DFT results

Rh8PdPt2 (C2/m, #12); r²SCAN; plasma frequency ωp: 6.69 eV; √⟨v_F²⟩: 4.13 ×10⁵ m/s; ρλ: 4.92 ×10⁻¹⁶ Ω m²; lowest Drude plasma frequency: 6.28 eV; ħω_p (max): 7.14 eV; product of bulk resistivity and mean free path (ρ0λ) along the optimal axis: 4.39 ×10⁻¹⁶ Ω m²
CaPdBi (Pnma, #62); r²SCAN; reflection dip wavelength λ_dip: 720 nm; R_min at the reflectivity dip: 31 %
Pt5Cu3 (R-3m, #166); EAM (force field); single-crystal elastic constant C44: 54.47 GPa; Poisson's ratio (Voigt–Reuss–Hill average): 0.374
VWFe2 (P4/mmm, #123); r²SCAN; T_ord (mean field): 1130 K; Curie–Weiss temperature: -1080 K; energy width of the spin-wave spectrum: 614 meV